[r2SCAN-L] hexagonal mercuric oxide (remark: doubtful): direction-averaged hole mass mh (harmonic mean) = 2.019 m0
[rev-vdW-DF2] Hf2SnS4Se2 [P3m1]: direction-averaged hole mass mh (harmonic mean) = 0.316 m0, median energy of optical excitations = 3.976 eV
[DFT-r2SCAN] Y2Se3 (yttrium(III) selenide) [C2/c, #15] (remark: doubtful): direction-averaged hole mass mh (harmonic mean) = 0.501 m0
[AK13] Bi2CuK4Rb [R-3m, #166] (remark: doubtful): direction-averaged hole mass mh (harmonic mean) = 1.731 m0